Computed values

DFT-PBE run on cubic V2Ni21B6 (Fm-3m) finished: largest atomic spin magnetic moment = 0.000 μ_B
r2SCAN+rVV10 run on orthorhombic KNb(AsO4)2 (Pnma) finished: mean atomic volume = 14 A^3/atom
PBEsol+DMFT at 600 K with a fixed double counting, paramagnetic run on FeNbMo2Se8 (Pmm2) finished: DMFT bandgap E_g in the PM phase = 0.0 eV, DMFT mass enhancement = 1.5, DMFT Sommerfeld coefficient C_el/T per formula unit = 8.6 mJ/(mol K²), maximum instantaneous local moment along a single axis (DMFT) = 1.82 μ_B, max. long-lived local moment m_z (DMFT, PM phase) = 0.5 μ_B
r2SCAN+rVV10 run on monoclinic LiGa2Br6Cl (P2_1) finished: modulus of rigidity (G) = 4.8 GPa, elastic modulus (E) = 12 GPa
r2SCAN+U run on monoclinic FeRhF8 (C2/m) finished: calculated minimum direct band gap = 0.13 eV
DFT (r2SCAN) run on FePd2Se2 (Ibam) finished: formation enthalpy = -0.3 eV per atom
DFT (r2SCAN) run on trigonal Li4Mg2Pt3Ge3 (P3m1) finished: photon-energy span of the optically clear window above the lowest-lying plasmon mode = 0.00 eV, hyperbolic bandwidth = 0.00 eV, C* = 53, CIELAB lightness = 77, a* (+ red, − green) = 20, colour coordinate b* = 49
DFT (r2SCAN) run on tetragonal Ba8HfSn7O24 (P4/mmm) finished: calculated E_gap = 2.0 eV